First-principles data

rev-vdW-DF2 predicts that ReMoSe4 in #35 has a cell volume V (12 atoms) of 247.9 Å³ and a volume per atom of 20.66 Å³. EAM (force field) predicts that CoNiPt2 in #2 has a cell volume V (Z = 2) of 101.9 Å³. HSE06+D3 gives CsNbS2 in P63/mmc a unit cell volume (Z = 2) of 168.3 Å³. DFT-LDA gives rock salt scandium monophosphide in #225 a cell volume of 141.3 Å³ and a number of atoms in the cell of 8. PBEsol+U gives MgZn3Se4 in #115 a unit cell volume (8 atoms) of 186.5 Å³. DFT (r2SCAN) predicts that BiNi2ScO6 in R3 has a unit cell volume (hexagonal axes, Z = 3) of 337.8 Å³. r2SCAN+U predicts that AlMo5O9 in #147 has a volume of the unit cell (Z = 2) of 340.8 Å³. DFT (r2SCAN) predicts that SbAsO3 in #14 has a unit cell volume (20 atoms) of 361.8 Å³.